{"formula": "RbAlBiH", "sg": "No. 156", "xc": "DFT (r2SCAN)", "unit cell volume [Å³]": 112.8, "number of formula units Z": 1}
{"formula": "brownmillerite Ba2In2O5", "xc": "DFT (PBEsol)", "volume of the conventional unit cell [Å³]": 607.0, "number of formula units Z": 4, "volume per atom [Å³]": 16.86}